DFT results

1. Ni(111)/GeO₂(110) (rutile structure) stack: r2SCAN+rVV10 with HSE06 band edges electron barrier height 1.29 eV